1. Li4Be3(PO4)3Cl (space group P-43n): r²SCAN conduction-band density-of-states effective mass 0.56 m0, NC (300 K) 1.1e+19 per cm³, energy separation to the next conduction band 1.60 eV, hole effective mass 12 m0, DOS effective mass m*_DOS (holes) 19 m0, valence-band effective DOS at 300 K 2e+21 per cm³
2. FeNi₃Pt (space group P1̄, No. 2): r²SCAN D(EF) 0.83 per eV per atom
3. CaIn₅O₈ (space group F4̄3m, No. 216): r²SCAN ΔEf -1.96 eV per atom
4. RbTl₃Br₆ (space group P2₁/c, No. 14): r²SCAN+rVV10 hole effective mass mh* at 7° from the (100) normal 1.7 m0, mh* along b 2.2 m0, hole effective mass mh* at 7° from [001] 5.5 m0
5. LaRhGa₂ (space group Cmcm, No. 63): r²SCAN per-atom electron population of the occupied Ga(4s) states 1.1, centre of gravity of the occupied Ga 4s states with respect to the Fermi energy -6.68 eV, per-atom electron population of the occupied Ga(4p) states 2.0, centre of gravity of the occupied Ga 4p states with respect to the Fermi energy -2.87 eV
6. InAl3P4 (space group I-42m): PET-OMat-S+D3(BJ) (machine-learned potential) volume 21.4 A^3/atom
7. Cu₂MgSiTe₄ (space group I4̄2m, No. 121), temperature: 600 K: r²SCAN+rVV10 κL 2.6 W/(m·K), isotopically pure lattice thermal conductivity 2.7 W/(m·K), lattice thermal conductivity at a crystallite size of 100 nm 1.6 W/(m·K), phononic thermal diffusivity 1.8 mm²/s, volumetric heat capacity at constant volume 1.49 MJ/(m³ K), heat-capacity-weighted relative anharmonic linewidth (% of phonon frequency) 3.8
8. FeSb₂O₆(100) surface (space group P4₂/mnm, No. 136), top layer 3 O, then FeSb₂: r²SCAN outward displacement of the outermost O atoms relative to the slab centre 0.03 Å
9. AlBN2 (space group Pmn21), -1.5% biaxial strain in the (001) plane: GGA-PBEsol lowest q = 0 optical phonon frequency ν_opt (minus sign if imaginary) 269.6 cm-1, mean phonon thermal conductivity κph at a temperature of 300 K 101.7 W/(m·K), average κL at 300 K (isotopically pure) 104.3 W/(m·K)
10. BiTa3O9 (space group P21/m): r²SCAN second-order elastic constant C46 -2.1 GPa
11. Ga₂GeSe (space group I4̄2d, No. 122), point defect Ge_Se, at the defect's most favorable μ limit: r²SCAN with HSE06 band edges (remark: further charges may be stable) formation energy with the Fermi level at midgap 0.88 eV
12. MgPd₁₂Pt₃ (space group P4/mmm, No. 123): r²SCAN N(EF) including spin-orbit coupling 1.41 per eV per atom
13. Pd9GaSn2 (space group I4mm), neutral Pd vacancy (site 4 of 6), 24-atom cell: HSE D(E) averaged from about 0.4 eV below to about 0.4 eV above EF 0.283 states/eV per atom
14. Zr3Pd4In2 (space group P-3m1): r²SCAN Pd–In nearest-neighbor distance 2.74 Å, Zr–Pd nearest-neighbor distance 2.77 Å
15. V2Fe2Co2GeSi (space group P-4m2): r²SCAN with spin–orbit coupling cobalt orbital moment m_orb for S ∥ c 0.027 μ_B, orbital moment μL of Co for spins parallel to the a axis 0.027 μ_B
16. LaMg₂TaO₆ (space group P2₁, No. 4): r²SCAN net magnetization 0.00 μ_B/atom